First-principles data

PET-OMat-S+D3(BJ) (machine-learned potential) gives rocksalt caesium fluoride in #225 a volume of the unit cell of 221.3 Å³ and a number of formula units Z of 4. DFT-r2SCAN predicts that ilmenite cadmium metastannate in #148 has a volume of the unit cell (hexagonal axes) of 393.3 Å³ and a number of atoms in the cell of 30. DFT-PBEsol predicts that In3GaN4 in P-43m has a volume of the unit cell (8 atoms) of 115.1 Å³. DFT-r2SCAN predicts that Sc6WO12 in #148 has a volume of the unit cell (hexagonal axes, Z = 3) of 645.2 Å³.